Simulation summary

Experiment gives Rb2MnCl4 (I4/mmm) a = 5.051 Å (K2NiF4 type, X-ray powder diffraction) and a density of 2.97 g/cm³ (K2NiF4 type, immersion). Rb2MnCl4 (space group I4/mmm) was studied in HSE, where its a equals 5.084 Å, its c lattice constant equals 16.28 Å, its density ρ equals 2.902 g/cc and its mean distance to the closest neighbouring atom equals 2.753 Å.
Within r²SCAN, a niobium-on-molybdenum substitution in Mo1 P2 (space group Cmc2₁) (site fraction 1/12) is found to have an a of 3.180 Å, a unit cell dimension b of 11.22 Å, a c lattice constant of 5.004 Å, an avg. dopant–NN distance (7 neighbors) of 2.533 Å and a change in average atomic volume of 0.783 %.
Within r²SCAN, TiWAl6 (space group C2/m) (-1% uniaxial strain along [100]) is found to have an a of 9.114 Å, a unit cell dimension b of 3.786 Å, a c lattice constant of 7.622 Å, a density ρ of 5.443 g/cc, a mean distance to the closest neighbouring atom of 2.683 Å and a min. Ti–1NN distance of 2.683 Å.
Experimentally, MoF6 (orthorhombic, Pnma) at ambient pressure has a density of 3.27 g/cm³ (237 K). Within HSE06+D3, MoF6 (space group P-31m) (at 1.5 GPa) is found to have an a of 4.885 Å, a c lattice constant of 4.599 Å, a density ρ of 3.668 g/cc, a mean distance to the closest neighbouring atom of 1.820 Å, a min. Mo–1NN distance of 1.820 Å and a d_max from Mo to its first coordination shell of 1.820 Å.
Al3 V2 (space group P4/m) was studied in r²SCAN, where its a equals 6.041 Å, its c lattice constant equals 3.905 Å, its density ρ equals 4.260 g/cc, its mean distance to the closest neighbouring atom equals 2.607 Å and its minimum interatomic distance equals 2.590 Å.
Ag2 Ge1 Hg1 Se4 (space group Pmn2₁) (+1% isotropic strain within the (001) plane) was studied in r²SCAN, where its a equals 8.325 Å, its unit cell dimension b equals 7.446 Å, its c lattice constant equals 6.934 Å, its density ρ equals 6.218 g/cc, its mean distance to the closest neighbouring atom equals 2.481 Å and its min. Hg–1NN distance equals 2.658 Å.
Cr1 Cu2 In1 O4 (space group C2/m) was studied in GGA-PBEsol (remark: not the ground state), where its a equals 5.419 Å, its unit cell dimension b equals 3.140 Å, its c lattice constant equals 11.41 Å, its density ρ equals 6.124 g/cc, its mean distance to the closest neighbouring atom equals 1.884 Å and its conventional-cell β equals 90.12 deg.
Within GGA-PBEsol, Co4 Mg1 Ti3 (space group R3̄m) is found to have an a of 4.160 Å and a c lattice constant of 20.37 Å.